DFT results

When Zr$_{2}$Pt$_{2}$GaSb (space group I$\bar{4}$2d, #122) is calculated with r2SCAN meta-GGA, the one-dimensional rms displacement of Zr atoms at 0 K is 0.034 angstrom, the one-dimensional rms displacement of Pt atoms at 0 K is 0.029 angstrom, the one-dimensional rms displacement of Ga atoms at 0 K is 0.040 angstrom and the one-dimensional rms displacement of Sb atoms at 0 K is 0.032 angstrom. When In$_{2}$Sn$_{25}$S$_{51}$ (space group P3, #143) is calculated with HSE06+D3, the calculated density is 4.74 g/cm^3. When Na$_{3}$CoO$_{3}$ (space group P$\bar{1}$, #2) is calculated with r2SCAN+U, the phonon cutoff frequency is 715 1/cm, the zone-center wavenumber ν$_{LO}$ of the highest longitudinal mode is 713 1/cm, the arithmetic mean of the phonon frequencies is 285 1/cm, the Debye temperature θ$_{D}$ from the average phonon frequency is 547 K, the widest phononic band gap is 69 1/cm and the ZPVE is 53.0 meV/atom. When Sr$_{2}$GaBiAs (space group P2$_{1}$/m, #11) is calculated with r2SCAN+rVV10, the optical absorption per unit volume of a small spherical particle in water between 400 and 700 nm is 12 μm²/μm³ and the optical absorption per unit volume of a small spherical particle in water between 700 and 1350 nm is 5.4 μm²/μm³. When NiO$_{2}$ (space group P6$_{3}$mc, #186) is calculated with r2SCAN and r2SCAN+U and r2SCAN+U+rVV10 (remark: signs depend on the cell's orientation), the lattice contribution to the linear electro-optic coefficient r$_{51}$ is -0.04 pm/V, the lattice contribution to the linear electro-optic coefficient r$_{33}$ is 0.02 pm/V and the lattice contribution to the linear electro-optic coefficient r$_{13}$ is 0.00 pm/V. When CuZnSnO$_{4}$ (space group Imma, #74) is calculated with r2SCAN meta-GGA, the separation of the two highest valence bands in the VBM spin channel is 0.00 eV. We ran HSE06 hybrid DFT on BaCuScTe3 (space group Cmcm) and found that its calculated smallest direct band-gap energy E$_{g}$,dir is 1.26 eV. When substitutional antimony on the tin site in PbSnTe$_{2}$ (space group Amm2, #38) (1 out of 6) is calculated with DFT-LDA (remark: doubtful: it includes the strain energy of another functional's geometry), the ΔE$_{sub}$ is 0.46 eV. We ran r2SCAN+rVV10 on a Si$_{2}$N$_{2}$O (100)/Bi$_{2}$O$_{3}$ (010) stack, lattice match 2 and found that its shortest interatomic distance across the interface is 1.60 angstrom. When Pm-3m LaPd3(110) on R-3m Sr3P2O8(01-12), fit 2 is calculated with r2SCAN+rVV10, the shortest interatomic distance across the interface is 2.28 angstrom and the interfacial dipole shift is 1.12 eV. When C$_{12}$H$_{10}$N$_{2}$PtS$_{2}$ (space group C2/c, #15) is calculated with r2SCAN+rVV10, the band gap pressure coefficient is 14.9 meV/GPa, the calculated derivative of the band gap with respect to ln V is -0.17 eV, the calculated logarithmic volume derivative of the minimum direct bandgap is -0.17 eV and the bulk modulus B is 11.5 GPa. We ran r2SCAN meta-GGA on NiRh$_{3}$Ge (space group Cmcm, #63) and found that its Ni 3d orbital occupancy per atom is 8.7, its normalized first moment of the occupied Ni 3d projected density of states about E$_{F}$ is -2.16 eV, its Rh 4d orbital occupancy per atom is 8.3, its normalized first moment of the occupied Rh 4d projected density of states about E$_{F}$ is -2.81 eV, its Ge 4s orbital occupancy per atom is 1.4 and its normalized first moment of the occupied Ge 4s projected density of states about E$_{F}$ is -9.94 eV. We ran r2SCAN+rVV10 on Ag (111) bonded to SrO (110) (rock salt structure) and found that its interfacial separation is 2.60 angstrom. When Sn$_{3}$CuPd$_{2}$ (space group R$\bar{3}$c, #167) is calculated with SevenNet-l3i5 (machine-learned potential), the formation energy is -0.35 eV per atom. When Na$_{2}$CaSnSTe$_{3}$ (space group Cm, #8) is calculated with DFT (PBEsol), the elastic Debye temperature θ$_{D}$ is 102.1 K. We ran r2SCAN meta-GGA on the (0 0 1) facet of Ba$_{2}$UO$_{2}$(PO$_{4}$)$_{2}$ (space group C2/m, #12) (outermost layer O, subsurface O and Ba, from the bulk band edges) and found that its surface EA is 4.19 eV. We ran r2SCAN+rVV10 with HSE06 band edges on SrBi$_{2}$O$_{4}$ (100) grown on RbTmO$_{2}$ (10$\bar{1}$4) (remark: 4f levels left out) and found that its valence band offset of SrBi$_{2}$O$_{4}$ with respect to RbTmO$_{2}$ is -0.05 eV and its conduction band offset of SrBi$_{2}$O$_{4}$ with respect to RbTmO$_{2}$ is -1.63 eV. We ran r2SCAN meta-GGA on Ba$_{2}$Co$_{2}$As$_{2}$N (space group P$\bar{1}$, #2) and found that its single-crystal elastic constant C45 is 0.3 GPa, its single-crystal elastic constant C46 is 3.5 GPa and its single-crystal elastic constant C56 is -6.3 GPa. We ran HSE06 hybrid DFT on the (1 1 2) facet of NaCr$_{3}$O$_{8}$ (space group C2/m, #12) (outermost layer O, subsurface O, from the bulk band edges) and found that its surface EA is 5.22 eV. We ran r2SCAN+U on Y$_{2}$FeAlO$_{6}$ (space group P2$_{1}$/c, #14) and found that its max. atomic-sphere spin moment m$_{s}$ is 3.99 μ_B and its energy difference E$_{non}$-AM − E$_{AM}$ between the most stable non-altermagnetic and altermagnetic orders is -0.9 meV per magnetic atom. We ran r2SCAN meta-GGA on La$_{3}$Y (space group R$\bar{3}$m, #166) and found that its minimum lanthanum–yttrium bond distance d$_{min}$ is 3.70 angstrom and its distance between nearest lanthanum atoms is 3.77 angstrom. When hole-type charge carriers in Ca$_{5}$Al$_{2}$P$_{6}$ (space group Pbam, #55) is calculated with HSE06 with spin–orbit coupling, the highest power factor normalised by the relaxation time at 300 K is 16 ×10¹⁰ W/(m K² s), the highest power factor normalised by the relaxation time at 600 K is 24 ×10¹⁰ W/(m K² s) and the highest power factor normalised by the relaxation time at 900 K is 29 ×10¹⁰ W/(m K² s). We ran r2SCAN meta-GGA on La$_{2}$Pd$_{15}$Au$_{2}$ (space group R$\bar{3}$m, #166) and found that its volume is 17.4 Å³/atom. We ran r2SCAN meta-GGA on Fe$_{3}$Rh$_{4}$ (space group I4/mmm, #139) and found that its formation energy is -0.10 eV per atom.